Simulation summary

- Ca$_{2}$MgMnSe$_{4}$ (P2/m): r2SCAN unit-cell volume (Z = 1) 185.0 Å³
- AsCdNdO (P4/nmm): r2SCAN cell volume V 161.2 Å³, number of atoms in the cell 8
- LuOSi (R$\bar{3}$m): SevenNet-l3i5 (machine-learned potential) volume of the unit cell (hexagonal axes, 18 atoms) 288.2 Å³
- Ca$_{2}$NiPdSn$_{4}$ (Amm2): r2SCAN unit cell volume 359.7 Å³, number of atoms in the cell 16
- HgInPSe (R3m): WC unit cell volume (hexagonal axes, 12 atoms) 323.5 Å³
- CrPS$_{3}$ (Pnma): r2SCAN+rVV10 unit cell volume (Z = 4) 390.6 Å³, volume per atom 19.53 Å³
- AgMg$_{2}$Ni (Fm$\bar{3}$m): EAM (force field) unit-cell volume (16 atoms) 293.2 Å³
- BaO$_{3}$Pd (C2/m): r2SCAN unit cell volume (20 atoms) 298.8 Å³